First-principles data

Al3RhY4 [No. 25]
functional: r2SCAN meta-GGA
bulk modulus: 63.5 GPa

CaGa2O4 [No. 33]
functional: r2SCAN meta-GGA
bulk modulus: 85.0 GPa

Ba2La(CO3)3F [P21/m]
functional: r2SCAN meta-GGA
bulk modulus: 69.8 GPa

AsCuS2 [No. 62]
functional: r²SCAN+rVV10
bulk modulus: 44.2 GPa

Sc3SiN [Cmcm]
functional: r2SCAN meta-GGA
bulk modulus: 113 GPa

BaTa2O6 [Pbam]
functional: r2SCAN meta-GGA
bulk modulus: 125 GPa

NaYP2S6 [P-1]
functional: r2SCAN meta-GGA
bulk modulus: 28.1 GPa

Ge2NiTi2 [No. 12]
functional: r2SCAN meta-GGA
bulk modulus: 153 GPa

NSc4Te3 [No. 65]
functional: r2SCAN meta-GGA
bulk modulus: 76.4 GPa

CuGaHg2Te4 [No. 121]
functional: r²SCAN+rVV10
bulk modulus: 49.5 GPa

BaCa2Au [Cmcm]
functional: r2SCAN meta-GGA
bulk modulus: 18.5 GPa

La4Bi2Sb [I-42d]
functional: r²SCAN+rVV10
bulk modulus: 50.3 GPa

CaO8TeTi2 [No. 12]
functional: r2SCAN meta-GGA
bulk modulus: 62.6 GPa

M'-type O4TaTm
functional: r2SCAN meta-GGA
bulk modulus: 148 GPa

CeRh6Si4 [No. 187]
functional: r2SCAN meta-GGA
bulk modulus: 216 GPa